Cu2CdGeSe2S2 [No. 5] | r2SCAN | mean Bader basin volume (Cu) 14.6 Å³ | mean Bader basin volume (Cd) 20.5 Å³ | mean Bader basin volume (Ge) 15.1 Å³ | mean Bader basin volume (Se) 28.4 Å³ | mean Bader basin volume (S) 24.7 Å³
Sc6Zr3In [No. 11] | r2SCAN | mean Bader basin volume (Sc) 16.2 Å³ | mean Bader basin volume (Zr) 34.4 Å³ | mean Bader basin volume (In) 37.0 Å³
Hf4RuIr3 [No. 139] | r2SCAN | mean Bader basin volume (Hf) 12.5 Å³ | mean Bader basin volume (Ru) 19.6 Å³ | mean Bader basin volume (Ir) 23.2 Å³
La3ScAl8 [No. 156] | r2SCAN | mean Bader basin volume (La) 23.3 Å³ | mean Bader basin volume (Sc) 14.0 Å³ | mean Bader basin volume (Al) 21.7 Å³
CrRh2Al8 [No. 71] | r2SCAN | mean Bader basin volume (Cr) 17.7 Å³ | mean Bader basin volume (Rh) 32.5 Å³ | mean Bader basin volume (Al) 9.9 Å³
LiFeSi2O6 [No. 14] | r2SCAN+U | mean Bader basin volume (Li) 3.4 Å³ | mean Bader basin volume (Fe) 7.6 Å³ | mean Bader basin volume (Si) 2.7 Å³ | mean Bader basin volume (O) 14.6 Å³
Sr(NH2)2 [No. 14] | r2SCAN | mean Bader basin volume (Sr) 18.3 Å³ | mean Bader basin volume (N) 20.0 Å³ | mean Bader basin volume (H) 5.6 Å³
Sr2Ga2Al3 [No. 12] | r2SCAN | mean Bader basin volume (Sr) 21.2 Å³ | mean Bader basin volume (Ga) 33.3 Å³ | mean Bader basin volume (Al) 22.6 Å³
Y6Rh5Ag [No. 71] | r2SCAN | mean Bader basin volume (Y) 14.9 Å³ | mean Bader basin volume (Rh) 26.4 Å³ | mean Bader basin volume (Ag) 24.7 Å³
ZrCo2B2 [P21/m] | r2SCAN | mean Bader basin volume (Zr) 11.8 Å³ | mean Bader basin volume (Co) 11.0 Å³ | mean Bader basin volume (B) 8.8 Å³
TiMoZn6 [No. 123] | r2SCAN | mean Bader basin volume (Ti) 10.9 Å³ | mean Bader basin volume (Mo) 16.6 Å³ | mean Bader basin volume (Zn) 14.4 Å³
CdPdRh2O6 [No. 65] | r2SCAN | mean Bader basin volume (Cd) 13.9 Å³ | mean Bader basin volume (Pd) 15.2 Å³ | mean Bader basin volume (Rh) 11.2 Å³ | mean Bader basin volume (O) 10.4 Å³
Sc4In5Ga2 [No. 10] | r2SCAN | mean Bader basin volume (Sc) 12.9 Å³ | mean Bader basin volume (In) 27.6 Å³ | mean Bader basin volume (Ga) 22.6 Å³
RbCuVTe3 [No. 11] | r2SCAN+rVV10 | mean Bader basin volume (Rb) 29.0 Å³ | mean Bader basin volume (Cu) 14.4 Å³ | mean Bader basin volume (V) 11.8 Å³ | mean Bader basin volume (Te) 39.2 Å³
Ba3YPtRuO9 [No. 12] | r2SCAN | mean Bader basin volume (Ba) 23.1 Å³ | mean Bader basin volume (Y) 11.6 Å³ | mean Bader basin volume (Pt) 12.1 Å³ | mean Bader basin volume (Ru) 9.7 Å³ | mean Bader basin volume (O) 13.3 Å³
HfVAl6 [No. 123] | r2SCAN | mean Bader basin volume (Hf) 16.8 Å³ | mean Bader basin volume (V) 14.9 Å³ | mean Bader basin volume (Al) 15.7 Å³
Sr2AgGa3 [No. 69] | r2SCAN | mean Bader basin volume (Sr) 20.3 Å³ | mean Bader basin volume (Ag) 29.5 Å³ | mean Bader basin volume (Ga) 28.0 Å³
HfZrV2As2 [No. 107] | r2SCAN | mean Bader basin volume (Hf) 15.5 Å³ | mean Bader basin volume (Zr) 15.1 Å³ | mean Bader basin volume (V) 12.3 Å³ | mean Bader basin volume (As) 22.1 Å³
PbNi2GeO6 [R3] | r2SCAN+U | mean Bader basin volume (Pb) 13.8 Å³ | mean Bader basin volume (Ni) 8.8 Å³ | mean Bader basin volume (Ge) 6.6 Å³ | mean Bader basin volume (O) 11.5 Å³
MgPd8Au2 [No. 12] | r2SCAN | mean Bader basin volume (Mg) 5.3 Å³ | mean Bader basin volume (Pd) 16.3 Å³ | mean Bader basin volume (Au) 17.2 Å³
LiRuO2 [No. 58] | r2SCAN | mean Bader basin volume (Li) 2.6 Å³ | mean Bader basin volume (Ru) 11.3 Å³ | mean Bader basin volume (O) 10.4 Å³
Sr-fresnoite (Sr2TiSi2O8) | r2SCAN | mean Bader basin volume (Sr) 18.1 Å³ | mean Bader basin volume (Ti) 7.6 Å³ | mean Bader basin volume (Si) 2.8 Å³ | mean Bader basin volume (O) 16.0 Å³
MgAgAuGa [No. 216] | r2SCAN | mean Bader basin volume (Mg) 5.6 Å³ | mean Bader basin volume (Ag) 20.4 Å³ | mean Bader basin volume (Au) 25.9 Å³ | mean Bader basin volume (Ga) 15.6 Å³
Ba10N5Cl4F [No. 166] | r2SCAN+rVV10 | mean Bader basin volume (Ba) 27.2 Å³ | mean Bader basin volume (N) 21.1 Å³ | mean Bader basin volume (Cl) 32.8 Å³ | mean Bader basin volume (F) 16.5 Å³
CsPaO3 [No. 221] | r2SCAN | mean Bader basin volume (Cs) 28.0 Å³ | mean Bader basin volume (Pa) 15.8 Å³ | mean Bader basin volume (O) 14.4 Å³
La7BiSb2N2 [No. 139] | r2SCAN+rVV10 | mean Bader basin volume (La) 24.4 Å³ | mean Bader basin volume (Bi) 40.4 Å³ | mean Bader basin volume (Sb) 48.5 Å³ | mean Bader basin volume (N) 14.3 Å³
Pt5Au [No. 12] | r2SCAN | mean Bader basin volume (Pt) 15.6 Å³ | mean Bader basin volume (Au) 15.6 Å³
KCaCrCl6 [No. 163] | r2SCAN+U+rVV10 | mean Bader basin volume (K) 21.4 Å³ | mean Bader basin volume (Ca) 13.2 Å³ | mean Bader basin volume (Cr) 9.2 Å³ | mean Bader basin volume (Cl) 33.4 Å³
Sc5Ge4 [No. 62] | r2SCAN | mean Bader basin volume (Sc) 11.9 Å³ | mean Bader basin volume (Ge) 29.6 Å³
NaTbP4O12 [No. 14] | r2SCAN | mean Bader basin volume (Na) 8.9 Å³ | mean Bader basin volume (Tb) 13.6 Å³ | mean Bader basin volume (P) 2.8 Å³ | mean Bader basin volume (O) 15.7 Å³
RbHoP4O12 [No. 14] | r2SCAN | mean Bader basin volume (Rb) 26.8 Å³ | mean Bader basin volume (Ho) 12.6 Å³ | mean Bader basin volume (P) 2.9 Å³ | mean Bader basin volume (O) 15.4 Å³
La10Ga3Bi3 [No. 189] | r2SCAN | mean Bader basin volume (La) 28.8 Å³ | mean Bader basin volume (Ga) 35.9 Å³ | mean Bader basin volume (Bi) 43.4 Å³